First-principles data

MACE-MPA-0 (machine-learned potential) run on LiAgTa2O6 [R3] finished: volume of the unit cell (hexagonal axes, Z = 3) = 357.3 Å³
TPSS run on Al2GaSb3 [R3, No. 146] finished: volume of the unit cell (hexagonal axes) = 1070 Å³, number of formula units Z = 6, volume per atom = 29.73 Å³
DFT-PBEsol run on TaPt [P4/nmm] finished: volume of the unit cell = 65.74 Å³, number of formula units Z = 2
DFT (LDA) run on AuAgCl6 [R-3, No. 148] finished: volume of the unit cell (hexagonal axes, 24 atoms) = 509.8 Å³
DFT-r2SCAN run on Ca3ScCrO6 [R-3c] finished: volume of the unit cell (hexagonal axes) = 788.0 Å³, number of formula units Z = 6
DFT-r2SCAN run on ScLiGe [P63mc] finished: volume of the unit cell = 102.5 Å³, number of atoms in the cell = 6
DFT-HSE06 run on CdSnZn2Te4 [C2/m, No. 12] finished: volume of the unit cell (Z = 2) = 424.2 Å³
DFT-PBEsol run on Pb5Ge11 [P3m1, No. 156] finished: volume of the unit cell (16 atoms) = 447.6 Å³, volume per atom = 27.98 Å³
DFT-PBEsol run on CaZrO3 [Cmcm, No. 63] finished: volume of the unit cell (20 atoms) = 248.7 Å³
r²SCAN+rVV10 run on NaBiW2O8 [I-4, No. 82] finished: volume of the unit cell (24 atoms) = 312.0 Å³
DFT-PBEsol run on HgSiBi2 [P3m1, No. 156] finished: volume of the unit cell (Z = 1) = 135.4 Å³
MACE-MPA-0 (machine-learned potential) run on Li2O [P42/mnm, No. 136] finished: volume of the unit cell = 59.08 Å³, number of formula units Z = 2